Simulation summary

NiHfTe2 (space group Cmce) | r2SCAN+rVV10 | energy above hull 77 meV/atom | cohesive energy 4.88 eV/atom | states at Fermi level 0.17 per eV per atom | unenhanced Sommerfeld coefficient 1.64 mJ/(mol K²) | density 8.39 g/cm³ | formation energy with spin-orbit coupling -0.729 eV/atom
Ti2MoCr (space group Pmma) | PET-OMat, harmonic, at constant volume, on a structure that the potential relaxed and DFT didn't | harmonic heat capacity at 298 K by a learned potential 92.4 J/(mol K)
CuMoSe4 (space group P-1) | PBEsol+DMFT | electronic heat capacity coefficient γ 7.692 mJ/(mol K²)
Sr2RhPt3As4 (space group P-4m2) | DFT (r2SCAN) | energy above hull 89 meV/atom | cohesive energy 4.60 eV/atom | states at Fermi level 0.59 per eV per atom | unenhanced Sommerfeld coefficient 14.0 mJ/(mol K²) | density 9.78 g/cm³ | formation energy with spin-orbit coupling -0.828 eV/atom
RhPdPt2 (space group P4/mmm) | DFT (r2SCAN) | energy above hull 0.0 meV/atom | cohesive energy 5.27 eV/atom | states at Fermi level 1.17 per eV per atom | unenhanced Sommerfeld coefficient 11.00 mJ/(mol K²) | density 16.71 g/cm³ | formation energy with spin-orbit coupling -0.047 eV/atom
Hf8NiCo3 (space group P4/mmm), (001) biaxial strain, ε∥ = +2.25%, ε⊥ = 0 | PBEsol+DMFT | electronic heat capacity coefficient γ 56.29 mJ/(mol K²)
MgCo6Ga5 (space group Immm) | DFT (r2SCAN) | energy above hull 21 meV/atom | cohesive energy 3.84 eV/atom | states at Fermi level 0.24 per eV per atom | unenhanced Sommerfeld coefficient 7.0 mJ/(mol K²) | density 8.43 g/cm³
TiMnSb (100) surface (space group P4/nmm), 8.1 Å thick | PBEsol+DMFT | electronic heat capacity coefficient γ 16.659 mJ/(mol K²)
SrO (space group P6_3/mmc) | PET-OMAD-S (machine-learned potential) | entropy at 298.15 K 54.46 J/(mol K) [experiment: SrO (Fm-3m): standard entropy 54.9 J/(mol K) (298 K)]
Au7Zn3 (space group C2/m) | DFT (r2SCAN) | energy above hull 14 meV/atom | cohesive energy 2.99 eV/atom | states at Fermi level 0.27 per eV per atom | unenhanced Sommerfeld coefficient 6.5 mJ/(mol K²) | density 15.87 g/cm³ | formation energy with spin-orbit coupling -0.157 eV/atom
ScPd9Bi2 (space group P4/mmm) | DFT (r2SCAN) | energy above hull 11 meV/atom | cohesive energy 4.24 eV/atom | states at Fermi level 0.36 per eV per atom | unenhanced Sommerfeld coefficient 10.3 mJ/(mol K²) | density 11.78 g/cm³ | formation energy with spin-orbit coupling -0.408 eV/atom
ZrPtNiZn (space group Imm2) | PBEsol+DMFT | electronic heat capacity coefficient γ 7.184 mJ/(mol K²)